Calculated properties

formula & space group & functional & result \\
\hline
Sc4Ti2MgZnN2 & I4/mmm & DFT (r2SCAN) & unit cell volume 326.7 Å³; number of formula units Z 2 \\
copper(I) orthovanadate & No. 121 & MACE-MPA-0 (machine-learned potential) & unit cell volume (16 atoms) 195.5 Å³ \\
InAl3S4 & P63mc & rVV10 & unit cell volume 374.2 Å³; number of formula units Z 2 \\
CoTeSeCl & No. 12 & r2SCAN+rVV10 & unit cell volume 348.8 Å³; number of formula units Z 4 \\